crystal; symmetry; case; theory; remark; result
Ba3SrTa2S9; P-3m1; -; r2SCAN; -; electron effective mass m* 0.37 mₑ
diamond cubic Si; Fd-3m; Pt on Si's site next to interstitial Si; HSE06; Pt_Si–Si_i(+1) has rearranged away from the named sites; Eb (positive = bound) for Fermi energy at the valence band edge 2.10 eV
Bi2SnSe4; R-3m, No. 166; -; r2SCAN+rVV10; -; "energy above hull (E_hull) 10 meV/atom; atomization energy per atom 3.21 eV per atom; calculated density 7.11 g cm⁻³; E_form (SOC) -0.367 eV per atom"
Cu2Pt3; P-3m1; -; MACE-MPA-0 (machine-learned potential); -; E_form 0.12 eV per atom
BaSrRhGe; R3m, No. 160; -; HSE06; -; theoretical band gap 0.00 eV
CdInAlSe3Te; P1, No. 1; under uniaxial strain of +1.2% in the [100] direction; r2SCAN; -; "lowest q = 0 optical phonon frequency ν_opt (minus sign if imaginary) 55.25 1/cm; average high-frequency dielectric constant 6.517; directionally averaged long-wavelength refractive index 2.553"
CaZrBi2; R-3m, No. 166; under uniaxial strain of +2.4% in the [1-100] direction; PET-OMat-S (machine-learned potential); -; lowest q = 0 optical phonon frequency ν_opt (minus sign if imaginary) 83.08 1/cm
Os2Si3; Pbcn, No. 60; arsenic incorporated on the silicon sublattice, Wyckoff 8d, x = 0.13, y = 0.4, z = 0.4; HSE06; -; "(+1/0) CTL above the VBM 1.42 eV; (+1/0) CTL below the CBM 0.00 eV"
Ca2NbVO6; P-1, No. 2; -; r2SCAN+U; -; "C45 -4.1 GPa; C46 2.2 GPa; C56 2.5 GPa"
PbGa2Br8; C2/m, No. 12; -; r2SCAN+rVV10; -; "energy above hull (E_hull) 21 meV/atom; atomization energy per atom 2.86 eV per atom; calculated density 4.37 g cm⁻³; E_form (SOC) -0.922 eV per atom"
Na2CoAuO4; Amm2, No. 38; -; r2SCAN+U; -; "energy above hull (E_hull) 86 meV/atom; calculated density 5.47 g cm⁻³; E_form (SOC) -1.183 eV per atom"
PrBO3; Pnma; -; r2SCAN; -; "hole effective mass along the b axis 0.81 mₑ; hole mass parallel to the c-axis 1.0 mₑ; effective hole mass parallel to a 20 mₑ"
NdS(100)/AgGaS2(101) stack; -; -; r2SCAN+rVV10 with HSE06 band edges; "this method failed a lab check: a barrier's change between two metals on one substrate; 4f levels left out"; "n-type barrier height 0.79 eV; p-type barrier height 1.48 eV"
Sr2Ca2As2S; I4/mmm, No. 139; -; DD-RSH-CAM; -; theoretical band gap 1.54 eV
Ir2Ga9; Pc, No. 7; -; r2SCAN; -; density of states at the Fermi energy 0.21 per eV per atom
ScZr5Ru6; Cmmm, No. 65; -; r2SCAN; -; "Sc 3d contribution to N(EF) in states per eV per Sc atom 0.15; Zr 4d contribution to N(EF) in states per eV per Zr atom 0.20; Ru 4d contribution to N(EF) in states per eV per Ru atom 0.16"